DFT results

formula & symmetry & theory & result \\
\hline
Nb$_4$O$_5$ & P4$_2$/nmc & DFT (r2SCAN) & effective mass of holes in the a–b plane 1.8 mₑ; m$_h$* along c 3.1 mₑ \\
C$_{11}$H$_{16}$O$_2$ & P2$_1$ & r2SCAN+rVV10 & hole effective mass along the b axis 12 mₑ; hole effective mass at 23° from the normal to the bc plane 17 mₑ \\
KTiBr3 & P1 & r2SCAN+U+rVV10 & effective mass of holes in the a direction 3.1 mₑ \\
TaCo$_2$Sr$_3$O$_9$ & C2 & r2SCAN+U & hole effective mass at 12° from [10$\bar{1}$] 0.47 mₑ; hole effective mass along the b axis 1.5 mₑ; hole effective mass at 7° from [101] 4.7 mₑ \\
RbVO$_8$P$_2$ & P2$_1$/c & DFT (r2SCAN) & hole effective mass along the b axis 4.8 mₑ; hole band mass in a direction inclined at 5° to [100] 6.9 mₑ; hole eff. mass (5° from ab-plane normal) 41 mₑ \\
Rh$_3$CuSr$_2$O$_8$ & Cm & DFT (r2SCAN) & effective mass of holes in the a direction 2.7 mₑ; hole effective mass along the b axis 3.5 mₑ; effective mass of holes along c* 28 mₑ \\
AgCuRb$_4$As$_2$ & C2/m & r2SCAN+rVV10 & hole effective mass at 4° from the normal to the bc plane 2.5 mₑ; hole effective mass along the b axis 5.1 mₑ; m$_h$ at 4° to [001] 5.1 mₑ \\
NpAgFrSe$_3$ & Cmcm & r2SCAN+rVV10 & effective mass of holes in the a direction 1.1 mₑ; m$_h$* along c 3.2 mₑ; hole effective mass along the b axis 27 mₑ \\